Calculated properties

r2SCAN+rVV10 predicts that monoclinic BaSb2 (P21/m) has a unit-cell volume (18 atoms) of 635.2 Å³ and a volume per atom of 35.29 Å³. RPBE gives rhombohedral AuPt (R-3m) a unit-cell volume (hexagonal axes) of 103.3 Å³ and a number of formula units Z of 3. r2SCAN+D3(BJ)-ATM gives tetragonal PdLaGeO (P4/nmm) a unit-cell volume of 143.6 Å³ and a number of atoms in the cell of 8. r2SCAN+rVV10 predicts that tetragonal Sn2Co (I4/mcm) has a unit-cell volume (Z = 4) of 213.4 Å³. r²SCAN predicts that rhombohedral Zn2Y2Te (R-3m) has a unit-cell volume (hexagonal axes, Z = 3) of 363.4 Å³ and a volume per atom of 24.23 Å³. HSE06 gives hexagonal Ga4Sc3Si2 (P-62m) a unit-cell volume (9 atoms) of 156.5 Å³ and a volume per atom of 17.39 Å³. r²SCAN gives rhombohedral BeCu4Lu (R3m) a unit-cell volume (hexagonal axes, 18 atoms) of 235.4 Å³ and a volume per atom of 13.08 Å³. PET-MAD-S 1.6 (machine-learned potential) gives orthorhombic GaAgTe2 (Amm2) a unit-cell volume of 1002 Å³ and a number of formula units Z of 8.